Computed values

compound  space group  system  method  mean of the two principal surface stresses (tension positive) [N/m]
LuPd2Si2(001) surface  I4/mmm  terminated by half a layer of Lu, with Si beneath  DFT-r2SCAN  0.9
CaCu4Al8(110) surface  I4/mmm  terminated by half a layer of CaCu2, with 2 Al beneath  DFT-r2SCAN  1.1
Ca2Zn6Ga(0001) surface  P-3m1  terminated by half a layer of Ga, with Ca beneath  DFT-r2SCAN  -0.5
FeGe  C2/m  (010) surface, ending in FeGe over FeGe  DFT-r2SCAN  2.3
niobium pentoxide(001) surface  C2  O-terminated, with Nb beneath  DFT-r2SCAN  1.6
Ba122(101) surface  I4/mmm  As-terminated, with Fe beneath  DFT-r2SCAN  0.1
BaCu2S2  I4/mmm  (101) surface, ending in half a plane of Ba over Cu  DFT-r2SCAN  0.1
Sr6Mg2N(110) surface  Fm-3m  terminated by 2 Sr, with Sr2Mg2N beneath  DFT-r2SCAN  0.1
Bi3GeS6(110) surface  Cmc21  S-terminated, with Bi beneath  r²SCAN+rVV10  0.3
zirconium digermanide(001) surface  Cmcm  terminated by half a layer of ZrGe2, with ZrGe2 beneath  DFT-r2SCAN  1.8
In2SnBi2(010) surface  C2/m  In2SnBi2-terminated, with In2SnBi2 beneath  r²SCAN+rVV10  0.3
Sc4ZrO(001) surface  C2/c  terminated by half a layer of O, with Sc beneath  DFT-r2SCAN  0.7
sodium alanate(112) surface  I41/a  H-terminated, with H beneath  DFT-r2SCAN  0.3
BaVN2(021) surface  Cmce  VN2-terminated, with BaV beneath  DFT-r2SCAN  -0.4
C4H3KN2O4  C2/c  (010) surface, ending in O over H  r²SCAN+rVV10  0.1
Dy2NiSn6(001) surface  Cmmm  terminated by half a layer of Dy2Sn2, with NiSn4 beneath  DFT-r2SCAN  0.7